DFT results

WC gives TiMo4AlC2 (P-6m2, hexagonal) a calculated Eg of 0.0 eV.
HSE03 gives a sheet of Sb2SSe2 (R3m) (2 layers) (remark: doubtful) a surface ionization energy of 6.0 eV.